DFT results

vdW-DF3-opt2 gives hexagonal bismuth tellurochloride (space group P6$_3$mc) a unit cell volume of 196.4 Å³ and a number of atoms in the cell of 6.